Calculated properties

| crystal | space group | functional | effective valence band density of states (300 K) [per cm³] | energy offset ΔE to the next same-spin valence band [eV] | splitting between the highest spin-up and highest spin-down valence states [eV] |
|---|---|---|---|---|---|
| NbCrO4 | Pbcn, orthorhombic | r2SCAN+U | 5.2e+19 | 0.15 | 1.23 |
| USrRb2S4 | P2/m, monoclinic | r2SCAN+rVV10 | 1.3e+20 | 0.31 | 1.45 |
| CuCeOSe | P4/nmm, tetragonal | r²SCAN | 5.7e+20 | 0.03 | 1.03 |
| NpPb2LiTe4 | P2/m, monoclinic | r2SCAN+rVV10 | 1.4e+19 | 0.00 | 0.23 |
| MnAgSe2 | Pm, monoclinic | r²SCAN | 5.3e+18 | 1.09 | 0.12 |
| CrTl2K2Cl6 | C2/m, monoclinic | r2SCAN+U+rVV10 | 8.5e+20 | 0.68 | 1.64 |
| MnLi2Br6 | P-31m, trigonal | r2SCAN+U+rVV10 | 1.3e+20 | 0.00 | 0.10 |
| RbNp2Cl7 | Cmmm | r2SCAN+rVV10 | 5e+20 | 0.01 | 2.21 |